compound, symmetry, functional, result
Ba₂CrO₅, C2/m, DFT (r2SCAN), dimensionless Fröhlich hole–phonon coupling constant 7.56; average longitudinal optical (LO) phonon energy 33 meV
Ca₃CoScO₆, R-3c, r²SCAN+U, dimensionless Fröhlich hole–phonon coupling constant 3.77; Eb (hole polaron) 266 meV; polaron mass for holes 6.4 m_e; average longitudinal optical (LO) phonon energy 67 meV
Ca₂VN₃, C2/c, DFT (r2SCAN), dimensionless Fröhlich hole–phonon coupling constant 1.73; Eb (hole polaron) 112 meV; average longitudinal optical (LO) phonon energy 63 meV
CdGa₄P₄S, R3m, DFT (r2SCAN), dimensionless Fröhlich hole–phonon coupling constant 0.348; Eb (hole polaron) 15 meV; polaron mass for holes 0.61 m_e; average longitudinal optical (LO) phonon energy 42 meV